Simulation summary

Within r2SCAN, RaLa$_2$H$_8$ (No. 71) is found to have an electron effective mass m* of 1.20 m0.

Within r2SCAN+U, BaCo2Sn4O11 (C2/c) is found to have an electron effective mass m* of 0.30 m0.

Rb$_3$SrPb$_2$F$_9$ (No. 164) was studied in r2SCAN, where its electron effective mass m* equals 0.97 m0.

Within HSE06, Ag2ZnSiS2Se2 (Fmm2) is found to have an electron effective mass m* of 0.19 m0.

When ZnSe (cubic, F-43m) is measured, the electron mass is 0.16 m_e. Within r2SCAN, ZnSe (P42/mnm) is found to have an electron effective mass m* of 0.14 m0.

Within rSCAN, PbZnTe$_2$ (No. 160) ((0001) in-plane biaxial strain of +2%, no out-of-plane cell relaxation) is found to have an electron effective mass m* of 0.17 m0.

Within r2SCAN+rVV10, K$_2$SrThS$_4$ (No. 10) is found to have an electron effective mass m* of 0.84 m0.

Within HSE06, Na$_2$TlPS$_4$ (No. 121) (remark: doubtful) is found to have an electron effective mass m* of 0.57 m0.

Within rVV10, C8H6N2O2Se4 (P-1) (on the lattice of C8H6N2O2S4) is found to have an electron effective mass m* of 0.43 m0.

Within r2SCAN+rVV10, C$_2$H$_2$N$_4$O$_3$ (No. 14) is found to have an electron effective mass m* of 6.80 m0.

CsFeInH$_6$ (No. 149) was studied in r2SCAN, where its electron effective mass m* equals 1.40 m0.

Within HSE06, PbIn$_2$SnO$_6$ (No. 148) (at 3 GPa) is found to have an electron effective mass m* of 0.30 m0.